zinc-blende magnesium selenide, $\mathrm{N_{Se}}$
functional: r2SCAN+rVV10 with HSE06 band edges
remark: further charges may be stable
unpaired electron number in the q = 0 state: 1
unpaired electron number in the q = -1 state: 0.00

Fe$_2$PdPt$_4$Cu in P4mm, #99
functional: DFT (r2SCAN)
plasma frequency: 6.23 eV
rms electron group velocity at E$_F$: 5.49 ×10⁵ m/s
ρλ: 7.88 ×10⁻¹⁶ Ω m²
lowest plasma frequency ω$_p$: 4.36 eV
maximum plasma frequency: 6.97 eV
best-axis ρλ: 6.05 ×10⁻¹⁶ Ω m²

Ba(PF6)F in P-1, (01-1) surface, ending in F over F, F and P
functional: DFT (r2SCAN)
computed band gap energy at the crystal face: 7.39 eV

Mg$_2$(BO$_3$)F in Pnma, #62, $\mathrm{H_{i}}$
functional: r2SCAN with HSE06 band edges
transition level ε(-/+) measured from the VBM: 4.15 eV
transition level ε(-/+) measured down from the CBM: 2.39 eV